Simulation summary

compound, symmetry, system, theory, phonon frequency below which 50% of the heat is carried for a grain size of 100 nm [cm^-1], phonon frequency below which 90% of the heat is carried for a grain size of 100 nm [cm^-1]
KGdS2, R-3m, temp. 300 K, r2SCAN+rVV10, 75, 136